Simulation summary

Calculations on Nb5Te4 (I4/m) with r2SCAN meta-GGA yield an unscreened intraband plasma energy of 2.79 eV, a minimum principal-axis bare plasma energy ħω_p,min of 2.55 eV, a lowest plasmon excitation energy of 19.86 eV, a total solar absorptance of an opaque surface of 47 %, a T_lum (film thickness 10 nm) of 27 % and a spectral extent of optical hyperbolicity of 0.00 eV. Calculations on LaMg2In (P4/mmm) with r2SCAN meta-GGA yield an unscreened intraband plasma energy of 3.84 eV, a minimum principal-axis bare plasma energy ħω_p,min of 3.54 eV, a lowest plasmon excitation energy of 11.40 eV, a negative of the ratio of the real to the imaginary part of the permittivity at 633 nm of 0.45, a total solar absorptance of an opaque surface of 39 % and a T_lum (film thickness 10 nm) of 27 %. Calculations on Y2Pt4Ga3Al (P-4m2) with r2SCAN meta-GGA yield an unscreened intraband plasma energy of 4.31 eV, a minimum principal-axis bare plasma energy ħω_p,min of 2.83 eV, a lowest plasmon excitation energy of 14.91 eV, a negative of the ratio of the real to the imaginary part of the permittivity at 633 nm of 0.49, a total solar absorptance of an opaque surface of 37 % and a T_lum (film thickness 10 nm) of 38 %. Calculations on ScZr2NbO (P4/mmm) with r2SCAN meta-GGA yield an unscreened intraband plasma energy of 4.50 eV, a lowest plasmon excitation energy of 8.71 eV, a negative of the ratio of the real to the imaginary part of the permittivity at 633 nm of 0.25, a total solar absorptance of an opaque surface of 38 %, a T_lum (film thickness 10 nm) of 21 % and a spectral extent of optical hyperbolicity of 0.00 eV.